r2SCAN run on CrFe14Al (space group P4/mmm) finished: conventional cell volume (Z = 1) = 189.9 Å³
r2SCAN run on orthorhombic molybdenum rhodium boride (Mo3RhB3) (space group No. 63) finished: conventional cell volume = 304.9 Å³, number of formula units Z = 4